We ran PET-OMat-S (machine-learned potential) on GaFe5V4 (#123) and found that its unit cell volume (Z = 1) is 119.1 Å³.
When Zn2Cd3O5 (#166) is calculated with PBE, the unit cell volume (hexagonal axes) is 364.0 Å³ and the number of atoms in the cell is 30.
When NiFeDySi2 (#119) is calculated with PBEsol, the unit cell volume is 143.5 Å³ and the number of atoms in the cell is 10.
When lead hafnium oxide (#12) is calculated with r2SCAN, the unit cell volume is 304.6 Å³ and the number of formula units Z is 4.
We ran MACE-MPA-0 (machine-learned potential) on copper (#139) and found that its unit cell volume is 24.24 Å³ and its number of atoms in the cell is 2.
When NaSbSeTe (#160) is calculated with PET-OMAD-S (machine-learned potential), the unit cell volume (hexagonal axes) is 339.0 Å³ and the number of atoms in the cell is 12.
When Al2Ta3Zr (#42) is calculated with PET-OMAD-S (machine-learned potential), the unit cell volume is 422.2 Å³ and the number of formula units Z is 4.
We ran PBEsol on Sc2SnSe4 (#119) and found that its unit cell volume (Z = 2) is 343.5 Å³.
When Li7Ni2 (P-31m) is calculated with LDA, the unit cell volume is 117.4 Å³ and the number of formula units Z is 1.
When Co4Ca3Si4 (#217) is calculated with r2SCAN, the unit cell volume (Z = 2) is 355.7 Å³.
We ran r2SCAN on YBi3O6 (I-42m) and found that its unit cell volume (80 atoms) is 1356 Å³.
When InAlSb2 (#115) is calculated with PET-OMAD-S (machine-learned potential), the unit cell volume is 126.9 Å³, the number of formula units Z is 1 and the volume per atom is 31.72 Å³.
When PbC (#194) is calculated with LDA, the unit cell volume is 64.39 Å³ and the number of atoms in the cell is 4.
When double perovskite NiMnHo2O6 is calculated with PBE+U, the unit cell volume is 221.0 Å³ and the number of atoms in the cell is 20.
When PbSnCe2O6 (#146) is calculated with PBEsol, the unit cell volume (hexagonal axes, 30 atoms) is 486.2 Å³ and the volume per atom is 16.21 Å³.
When CuRu8 (#139) is calculated with PET-OMat-S (machine-learned potential), the unit cell volume (Z = 2) is 246.1 Å³.